PET-OMat-S (machine-learned potential) gives Zr<sub>2</sub>Ti<sub>2</sub>Fe<sub>2</sub>As<sub>3</sub> (space group Amm2) (remark: doubtful: it relaxed to a cell whose proportions differ from the given one's by over 8%) a cell volume V (18 atoms) of 286.2 Å³.